DFT results

| crystal | functional | spacing [Å] |
|---|---|---|
| Ni(111) on CaF2(111) (fluorite structure) | r2SCAN+rVV10 | 2.24 |